{"formula": "Au2O(SeO3)2", "sg": "Pba2", "xc": "GW (G0W0 from r²SCAN)", "calculated E_gap [eV]": 3.09}